Computed values

intermetallic CoNi [No. 166] by TM => cell volume V (hexagonal axes, Z = 3) 62.83 Å³, volume per atom 10.47 Å³
Ag2Pd2O7 [Fd-3m] by r2SCAN meta-GGA => unit-cell volume 993.5 Å³, number of formula units Z 8, volume per atom 11.29 Å³